DFT results

trigonal SrGaPO [P3m1] by PET-MAD-S 1.6 (machine-learned potential) → arithmetic mean of the Voigt and Reuss shear moduli 43.93 GPa, Young's modulus (Voigt–Reuss–Hill average) 110.6 GPa, elastic stiffness coefficient c11 150.3 GPa, elastic stiffness coefficient c12 48.95 GPa, elastic stiffness coefficient c13 43.78 GPa, elastic stiffness coefficient c33 120.7 GPa
tetragonal Ti₃VFe₄ [P4/mmm] by MACE-MPA-0 (machine-learned potential) → arithmetic mean of the Voigt and Reuss shear moduli 92.18 GPa, Young's modulus (Voigt–Reuss–Hill average) 234.7 GPa, elastic stiffness coefficient c11 297.7 GPa, elastic stiffness coefficient c12 103.1 GPa, elastic stiffness coefficient c13 108.0 GPa, elastic stiffness coefficient c33 319.2 GPa
tetragonal Rb₂K₂Mg₄Bi₃Sb [I4mm] by DFT-PBEsol → arithmetic mean of the Voigt and Reuss shear moduli 13.09 GPa, Young's modulus (Voigt–Reuss–Hill average) 32.52 GPa, largest normal-mode wavenumber at the simulation cell's Brillouin-zone center 251.6 cm-1, enthalpy of mixing ΔH_mix from the P4mm end members RbKMg₂Bi₂ and RbKMg₂Sb₂ 1.383 meV atom⁻¹, Poisson's ratio (Hill) 0.242, vL (polycrystal) 2.925 km s⁻¹
monoclinic BeSnPAs [Cc] by DFT-PBEsol → arithmetic mean of the Voigt and Reuss shear moduli 46.87 GPa, Young's modulus (Voigt–Reuss–Hill average) 115.7 GPa, Poisson's ratio (Hill) 0.234, vL (polycrystal) 5.361 km s⁻¹, transverse elastic wave velocity in the polycrystal 3.160 km s⁻¹
orthorhombic CaMgAg₄Si₂S₈ [Amm2] by PET-OMat-S (machine-learned potential) → arithmetic mean of the Voigt and Reuss shear moduli 15.60 GPa, Young's modulus (Voigt–Reuss–Hill average) 42.68 GPa, Poisson's ratio (Hill) 0.368, vL (polycrystal) 4.510 km s⁻¹, transverse elastic wave velocity in the polycrystal 2.063 km s⁻¹, elastic-constant Debye temperature TD 243.8 K
triclinic Ag₂CuGeSe₂Te₂ [P1] by PET-MAD-S 1.6 (machine-learned potential) → arithmetic mean of the Voigt and Reuss shear moduli 7.88 GPa, Young's modulus (Voigt–Reuss–Hill average) 21.47 GPa, Poisson's ratio (Hill) 0.363, vL (polycrystal) 2.502 km s⁻¹, transverse elastic wave velocity in the polycrystal 1.161 km s⁻¹, elastic-constant Debye temperature TD 129.5 K
Sr2AgHgBi2 [P3m1], 2 + 2 superlattice by PET-MAD-S 1.6 (machine-learned potential) → arithmetic mean of the Voigt and Reuss shear moduli 16.36 GPa, Young's modulus (Voigt–Reuss–Hill average) 42.56 GPa, Poisson's ratio (Hill) 0.301, vL (polycrystal) 2.688 km s⁻¹, transverse elastic wave velocity in the polycrystal 1.435 km s⁻¹, elastic-constant Debye temperature TD 151.3 K
rhombohedral BaPbCl [R3̄m] by rev-vdW-DF2 → arithmetic mean of the Voigt and Reuss shear moduli 14.17 GPa, Young's modulus (Voigt–Reuss–Hill average) 37.03 GPa, elastic stiffness coefficient c11 51.70 GPa, elastic stiffness coefficient c12 28.31 GPa, elastic stiffness coefficient c13 21.51 GPa, elastic stiffness coefficient c33 43.64 GPa
tetragonal V₄Al₃ [I4/mmm] by PET-OMat-S (machine-learned potential) → arithmetic mean of the Voigt and Reuss shear moduli 72.53 GPa, Young's modulus (Voigt–Reuss–Hill average) 186.1 GPa, elastic stiffness coefficient c11 210.8 GPa, elastic stiffness coefficient c12 137.9 GPa, elastic stiffness coefficient c13 95.09 GPa, elastic stiffness coefficient c33 214.2 GPa
tetragonal HfCrPd₆ [P4/mmm] by MACE-MPA-0 (machine-learned potential) → arithmetic mean of the Voigt and Reuss shear moduli 77.22 GPa, Young's modulus (Voigt–Reuss–Hill average) 199.7 GPa, elastic stiffness coefficient c11 237.9 GPa, elastic stiffness coefficient c12 125.7 GPa, elastic stiffness coefficient c13 124.1 GPa, elastic stiffness coefficient c33 226.1 GPa
Cd5HgS4Te2 [P3m1] by DFT-PBEsol → arithmetic mean of the Voigt and Reuss shear moduli 14.86 GPa, Young's modulus (Voigt–Reuss–Hill average) 40.69 GPa, elastic stiffness coefficient c11 72.53 GPa, elastic stiffness coefficient c12 43.82 GPa, elastic stiffness coefficient c13 37.15 GPa, elastic stiffness coefficient c33 84.15 GPa
trigonal Hg₄SSeTe₂ [P3m1] by PET-OMAD-S (machine-learned potential) → arithmetic mean of the Voigt and Reuss shear moduli 12.56 GPa, Young's modulus (Voigt–Reuss–Hill average) 34.46 GPa, elastic stiffness coefficient c11 61.37 GPa, elastic stiffness coefficient c12 39.92 GPa, elastic stiffness coefficient c13 30.32 GPa, elastic stiffness coefficient c33 80.06 GPa
rhombohedral RbBr [R3m] by DFT-HSE06 → arithmetic mean of the Voigt and Reuss shear moduli 6.09 GPa, Young's modulus (Voigt–Reuss–Hill average) 15.69 GPa, elastic stiffness coefficient c11 18.48 GPa, elastic stiffness coefficient c12 8.69 GPa, elastic stiffness coefficient c13 8.08 GPa, elastic stiffness coefficient c33 25.35 GPa; vs expt.: RbBr (NaCl structure, Fm-3m): Young's modulus = 16.71 GPa (polycrystal, 298 K, Voigt-Reuss-Hill average of single-crystal constants, from single-crystal elastic constants); RbBr (rock salt, Fm-3m): shear modulus = 6.46 GPa (single crystal, 300 K, Hill average of measured single-crystal constants, ultrasonic pulse)
orthorhombic LiAgS [Cmme] by PET-OMat-S+D3(BJ) (machine-learned potential) → arithmetic mean of the Voigt and Reuss shear moduli 13.57 GPa, Young's modulus (Voigt–Reuss–Hill average) 37.11 GPa, Poisson's ratio (Hill) 0.367, vL (polycrystal) 3.790 km s⁻¹, transverse elastic wave velocity in the polycrystal 1.737 km s⁻¹, elastic-constant Debye temperature TD 222.1 K
monoclinic Hf₈Co₄SnSb₃ [Cm] by PET-OMat-S (machine-learned potential) → arithmetic mean of the Voigt and Reuss shear moduli 52.14 GPa, Young's modulus (Voigt–Reuss–Hill average) 136.1 GPa, largest normal-mode wavenumber at the simulation cell's Brillouin-zone center 241.8 cm-1, enthalpy of mixing ΔH_mix from the P21/m end members Hf₂CoSn and Hf₂CoSb 0.829 meV atom⁻¹, Poisson's ratio (Hill) 0.305, vL (polycrystal) 4.033 km s⁻¹
BaSrAg2Zn2 [P-3m1] by PET-OMAD-S (machine-learned potential) → arithmetic mean of the Voigt and Reuss shear moduli 17.31 GPa, Young's modulus (Voigt–Reuss–Hill average) 45.12 GPa, elastic stiffness coefficient c11 75.08 GPa, elastic stiffness coefficient c12 42.04 GPa, elastic stiffness coefficient c13 19.80 GPa, elastic stiffness coefficient c33 48.63 GPa